First-principles data

Q: What does r2SCAN+U+rVV10 give for KHgMnBr6 (P-31c)?
A: The electrons per atom (filled shells, K 3p) is 6.0, the band centre from the Fermi level (filled shells, K 3p) is -12.35 eV, the electrons per atom (filled shells, Hg 5d) is 10, the band centre from the Fermi level (filled shells, Hg 5d) is -5.84 eV, the electrons per atom (filled shells, Mn 3d) is 5.2 and the band centre from the Fermi level (filled shells, Mn 3d) is -3.79 eV.

Q: What does r2SCAN give for CdAl₂Se₂S₂ (C2)?
A: The electrons per atom (filled shells, Cd 4d) is 10, the band centre from the valence band top (filled shells, Cd 4d) is -7.55 eV, the electrons per atom (filled shells, Al 3p) is 1.6, the electrons per atom (filled shells, Se 4p) is 4.7, the band centre from the valence band top (filled shells, Se 4p) is -1.71 eV and the electrons per atom (filled shells, S 3p) is 4.9.

Q: What does r2SCAN give for TiV6Al2 (C2/m)?
A: The electrons per atom (filled shells, Ti 3d) is 2.9, the band centre from the Fermi level (filled shells, Ti 3d) is -1.58 eV, the electrons per atom (filled shells, V 3d) is 4.0, the band centre from the Fermi level (filled shells, V 3d) is -1.39 eV, the electrons per atom (filled shells, Al 3p) is 2.6 and the band centre from the Fermi level (filled shells, Al 3p) is -2.75 eV.

Task: estimate the r2SCAN+U result for Ba2CaNi3F12 (R-3m).
Answer: electrons per atom (filled shells, Ba 5p) 5.9, band centre from the valence band top (filled shells, Ba 5p) -10.48 eV, electrons per atom (filled shells, Ni 3d) 8.1, band centre from the valence band top (filled shells, Ni 3d) -1.73 eV, electrons per atom (filled shells, F 2p) 5.8 and band centre from the valence band top (filled shells, F 2p) -3.08 eV